compound	theory	interfacial energy γ [J/m^2]
RhPb contact to GaN(000-1)	r2SCAN meta-GGA	1.72
Er3Si5 on ZnSe(001)	r2SCAN meta-GGA	-0.720
V<sub>3</sub>Si contact to O-terminated diamond(110)	r2SCAN meta-GGA	-3.20
Ag contact to Ge(111)	r2SCAN meta-GGA	0.60